Calculated properties

At the r2SCAN meta-GGA level, Al4Ga2Sb3As3 (Pmm2) shows a harmonic mean of the directional hole effective masses of 0.184 m₀.
At the DFT (PBEsol) level, In2MgSeS2Te (P1) shows a harmonic mean of the directional hole effective masses of 0.306 m₀, a Hill-averaged shear modulus GH of 14.47 GPa, an E_Hill of 37.29 GPa, a Poisson's ratio from the Hill-averaged bulk and shear moduli of 0.289 and a polycrystalline longitudinal sound velocity of 3.317 km s⁻¹.
According to MVS, Ag3C3N3Te2S (Cm) has a harmonic mean of the directional hole effective masses of 0.615 m₀.
At the r2SCAN meta-GGA level, Pb3CdSSeTe2 (Cm) shows a harmonic mean of the directional hole effective masses of 0.150 m₀.
At the PBEsol+D3(BJ) level, BiSbSe2Te (P21/m) (remark: doubtful: the gap is so narrow that the bands may be inverted) shows a harmonic mean of the directional hole effective masses of 0.054 m₀.
According to LAK, Rb3CuI2 (Immm) (remark: doubtful) has a harmonic mean of the directional hole effective masses of 3.333 m₀.
At the DFT (PBEsol) level, Bi2Si3O9 (P63/m) (at 2 GPa) shows a harmonic mean of the directional hole effective masses of 1.661 m₀.
According to DFT (PBEsol), BeLiP (P4/nmm) has a harmonic mean of the directional hole effective masses of 0.354 m₀.
According to vdW-DF3-opt2, ordered Al0.75Ga0.25O (C2) (+1% biaxial strain in the (001) plane) has a harmonic mean of the directional hole effective masses of 1.308 m₀.
At the optB88-vdW level, Ga2InS2Se (Cm) shows a harmonic mean of the directional hole effective masses of 0.660 m₀.
According to DFT-LDA, KCsS (P4/nmm) has a harmonic mean of the directional hole effective masses of 1.772 m₀.
According to rVV10, C18H10Cl2O2S2 (P-1) (at 2 GPa) (remark: doubtful) has a harmonic mean of the directional hole effective masses of 3.504 m₀.
According to r2SCAN+rVV10, SiPtO4 (I41md) has a harmonic mean of the directional hole effective masses of 1.612 m₀.
At the r2SCAN+D3(BJ) level, C12H4F4Cl2Se2 (P-1) (remark: doubtful) shows a harmonic mean of the directional hole effective masses of 1.034 m₀.
According to r2SCAN meta-GGA, Ba2SeH2 (I4/mmm) (remark: doubtful) has a harmonic mean of the directional hole effective masses of 2.374 m₀.
According to MGGAC, TiSn4S4Se6 (P3m1) has a harmonic mean of the directional hole effective masses of 1.481 m₀.
According to TASK, USrMg2O6 (R-3) (remark: doubtful) has a harmonic mean of the directional hole effective masses of 2.977 m₀.
According to PBEsol+D3(BJ), ordered In0.5Ga0.5S (Pmn21) has a harmonic mean of the directional hole effective masses of 0.445 m₀.
At the rev-vdW-DF2 level, CCl2F3I (Cmce) (-2.4% uniaxial strain along [001]) shows a harmonic mean of the directional hole effective masses of 1.454 m₀.
At the HSE06 hybrid DFT level, Be2GeTiP4 (I-4) (remark: doubtful) shows a harmonic mean of the directional hole effective masses of 1.686 m₀.
According to r2SCAN meta-GGA, CrSrO4 (Pnma) (remark: doubtful) has a harmonic mean of the directional hole effective masses of 2.381 m₀.
At the rVV10 level, C23H12F3NO6S4 (P-1) (at 2 GPa) (remark: doubtful) shows a harmonic mean of the directional hole effective masses of 3.932 m₀.
According to rev-vdW-DF2, BiS2 (C2/m) (+1.6% uniaxial strain along [001], other dimensions held) has a harmonic mean of the directional hole effective masses of 0.318 m₀, a strain energy of 0.896 meV atom⁻¹ and an applied uniaxial stress (σ > 0 for tension) of 0.831 GPa.
At the TASK level, SrLi2Se2 (P-3m1) shows a harmonic mean of the directional hole effective masses of 0.653 m₀.
According to r2SCAN+rVV10, CaPbCl4 (C2/m) (remark: doubtful) has a harmonic mean of the directional hole effective masses of 0.948 m₀.
At the r2SCAN meta-GGA level, CaBaPH (P63mc) shows a harmonic mean of the directional hole effective masses of 1.730 m₀, a Hill-averaged shear modulus GH of 17.10 GPa, an E_Hill of 44.12 GPa, an elastic stiffness constant C11 of 66.99 GPa and an elastic stiffness constant C12 of 30.60 GPa.
At the vdW-DF3-opt2 level, HfTlCsF6 (P312) shows a harmonic mean of the directional hole effective masses of 4.697 m₀.
According to DFT (PBEsol), Mg2Zn4In3GaO12 (Pm) has a harmonic mean of the directional hole effective masses of 0.796 m₀ and an excess enthalpy over a mechanical mixture of R3m MgZn2In2O6 and R3m MgZn2Ga2O6 of 47.33 meV atom⁻¹.
At the r2SCAN meta-GGA level, SnAlAgTe4 (I-4) shows a harmonic mean of the directional hole effective masses of 0.265 m₀.
At the r2SCAN meta-GGA level, InCdNaCl6 (P312) (remark: doubtful) shows a harmonic mean of the directional hole effective masses of 3.050 m₀.
At the r2SCAN meta-GGA level, InGa6N7 (R3m) shows a harmonic mean of the directional hole effective masses of 0.584 m₀.
At the HLE17 level, ordered Cs2S0.5Se0.5 (R-3m) (remark: doubtful) shows a harmonic mean of the directional hole effective masses of 3.154 m₀.